Computed values

## LuAl2Si2 (space group No. 164)
PBEsol, harmonic results
top-to-bottom frequency ratio of the lowest-lying gap in the PBEsol phonon spectrum (1 when there is no gap): 1.27
PBEsol zero-point energy: 43.9 meV atom⁻¹
PBEsol vibrational entropy S_vib at 298 K: 135.0 J/(mol K)
harmonic Cv(298 K) from PBEsol: 110.0 J/(mol K)